strontium platinum phosphide SrPt₂P (space group #180) by DFT-r2SCAN -> cell volume per atom 19.9 A^3/atom
RbLi(NH₂)₂ (space group #62) by r²SCAN+rVV10 -> high-frequency edge of the phonon DOS 3450 cm^-1, arithmetic mean of the phonon frequencies 944 cm^-1, T_D derived from the average phonon frequency 1811 K, maximum phonon gap 1726 cm^-1, zero-point energy 175.6 meV/atom, specific heat c_v at 298 K 0.952 J/(g K)
silver indium telluride (AgInTe₂) (space group #122) by AM05 -> formation enthalpy -0.25 eV per atom [expt.: formation enthalpy = -123 kJ/mol]
copper gold germanide Cu₃AuGe (space group #63) by DFT-r2SCAN -> electronic density of states at the Fermi level N(E_F) 0.27 per eV per atom
monoclinic bismuth chromite by r²SCAN + SOC -> MCA constant 0.36 MJ/m³, magnetic anisotropy energy (MAE) 0.13 meV per magnetic atom
CaNi3Se4 (space group R-3m) by DFT-r2SCAN -> largest site-resolved magnetic moment 1.30 Bohr magnetons, saturation magnetic polarisation J_s 0.00 T
titanium copper arsenide Ti₂CuAs₃ (space group #115) by DFT-r2SCAN -> unscreened free-carrier plasma energy ħω_p 4.11 eV, unscreened plasma energy (minimum over polarisation directions) 2.46 eV, position of the lowest plasmon resonance 19.21 eV, total solar absorptance of an opaque surface 46 %, light transmittance τ_v of a 10 nm layer 24 %, width of the hyperbolic region 0.00 eV
Zr₅Ni intermetallic (space group #123) by DFT-r2SCAN -> average Zr Bader charge 0.33 e, average Ni Bader charge -1.46 e
radium actinium osmium oxide Ra₂AcOsO₆ (space group #225) by DFT-r2SCAN -> number of 2p electrons per oxygen atom in filled states 4.9, occupied O 2p band center relative to the valence band maximum -3.27 eV
BaMg₄Zn intermetallic (space group #51) by DFT-r2SCAN -> number of 5p electrons per barium atom in filled states 6.0, E_F-referenced center of mass of the occupied Ba 5p partial DOS -13.96 eV, number of 3d electrons per zinc atom in filled states 10, E_F-referenced center of mass of the occupied Zn 3d partial DOS -7.37 eV
Rb2BrClF8 (space group Immm) by DFT-r2SCAN -> cell volume per atom 17.1 A^3/atom
strontium platinum rhodium oxide Sr₂PtRhO₆ (space group #12) by DFT-r2SCAN -> mean Bader atomic volume of strontium 15.2 Å^3, mean Bader atomic volume of platinum 12.4 Å^3, mean Bader atomic volume of rhodium 10.9 Å^3, mean Bader atomic volume of oxygen 11.6 Å^3
erbium gold antimonide Er₃Au₃Sb₄ (space group #220), (1 1 0) surface by r²SCAN+rVV10 -> specific surface energy 1.19 J m⁻²
copper zinc fluoride CuZnF₅ (space group #15) by DFT-r2SCAN -> elastic tensor component C46 6.5 GPa
SrLaPt2 (space group Amm2), (001) surface, ending in Sr over Pt by DFT-r2SCAN -> work function Φ 2.00 eV
Ir₂MgAl intermetallic (space group #123) by DFT-PBEsol (remark: without LO-TO splitting) -> ω_max(Γ) 388 cm^-1
F-43m CdS(110) on F-43m CdSe(110) by DFT-HSE06 (remark: this method missed its lab check) -> conduction band discontinuity ΔE_c (positive if higher in CdS) 0.11 eV
rhodium indium germanide RhIn₆Ge₂ (space group #189) by DFT-r2SCAN -> ħω_p 4.95 eV, Fermi-surface rms average of v_F 7.91 ×10⁵ m/s, ρ·λ 16.9 ×10⁻¹⁶ Ω m², ħω_p,min 4.40 eV, largest principal plasma frequency 5.88 eV, ρ × λ (best axis) 12.6 ×10⁻¹⁶ Ω m²
B-type dysprosium oxide, substitutional N on the O site, Wyckoff position 2a (0, 0, 0) by DFT-HSE06 (remark: further charges may be stable; 4f levels left out) -> (3+/0) thermodynamic transition level above the valence band edge 1.50 eV, (3+/0) thermodynamic transition level below the conduction band edge 4.06 eV, (0/1-) thermodynamic transition level above the valence band edge 1.98 eV, (0/1-) thermodynamic transition level below the conduction band edge 3.58 eV
nickel zinc phosphide Ni₂ZnP₂ (space group #12) by DFT-r2SCAN -> K_0 150 GPa
YAM (YAM), vacant O site, 4e (0.08, 0.51, 0.39) by r²SCAN with HSE06 band edges (remark: further charges may be stable) -> zero-phonon transition energy for hole capture by the q = +1 defect 3.53 eV, average phonon energy for hole capture in charge state +1 46 meV, emission peak energy for radiative hole capture in charge state +1 2.25 eV
zircon-type hafnium silicate, complex of a vacant Hf site and substitutional F on the O site by DFT-r2SCAN (remark: v_Hf(-4) may not be converged) -> E_bind for F_O¹⁺ + Va_Hf⁴⁻ -> (F_O-Va_Hf)³⁻ (isolated defects minus complex) 2.48 eV
hafnium indium nitride Hf₆InN (space group #148) by DFT-r2SCAN -> hafnium electric field gradient (V_zz) 15.6 ×10²¹ V/m², η of the EFG at Hf 0.87, Hf NQCC (absolute value) 1273 MHz, highest pure quadrupole resonance frequency of hafnium 251 MHz, indium electric field gradient (V_zz) 3.92 ×10²¹ V/m², η of the EFG at In 0.00
ScHfCo₂ intermetallic (space group #123) by DFT-r2SCAN -> total magnetic moment per atom 0.29 μB/atom
tantalum chromium nitride TaCrN (space group #157), (101̄0) surface, 13.1 Å thick by DFT-HSE06 -> total magnetic moment per atom 0.81 μB/atom
potassium sodium beryllium fluoride KNaBeF₄ (space group #11) by DFT-HSE06 -> calculated electronic band gap 9.39 eV
Ba₆Ag₅In intermetallic (space group #71) by DFT-r2SCAN -> average Ba Bader charge 1.13 e, average Ag Bader charge -1.10 e, average In Bader charge -1.30 e
niobium iron silicide Nb₄FeSi₃ (space group #140) by r²SCAN + SOC -> spin contribution to the magnetization 0.24 T
barium indium rhodium oxide Ba₃InRh₂O₉ (space group #194) by DFT-r2SCAN -> indium electric field gradient (V_zz) 0.60 ×10²¹ V/m², η of the EFG at In 0.55, In NQCC (absolute value) 11.3 MHz, highest pure quadrupole resonance frequency of indium 1.83 MHz, rhodium electric field gradient (V_zz) 0.80 ×10²¹ V/m², η of the EFG at Rh 0.72
Ta₃NiRu₂ intermetallic (space group #65) by DFT-r2SCAN -> imaginary dielectric function ε_2 (interband only) at 0.5 eV 92, imaginary dielectric function ε_2 (interband only) at 0.75 eV 60, imaginary dielectric function ε_2 (interband only) at 1 eV 47, imaginary dielectric function ε_2 (interband only) at 1.25 eV 34, imaginary dielectric function ε_2 (interband only) at 1.5 eV 29, imaginary dielectric function ε_2 (interband only) at 2 eV 24
sodium zinc gallium chloride NaZn₂GaCl₆ (space group #15) by r²SCAN+rVV10 -> hull distance 74 meV/atom, atomization energy per atom 2.95 eV per atom, ρ_calc 2.82 g/cm3
ZnAlSbTe (space group Pmn21) by r²SCAN+rVV10 -> modulus of rigidity (G) 28 GPa, Young's modulus 72 GPa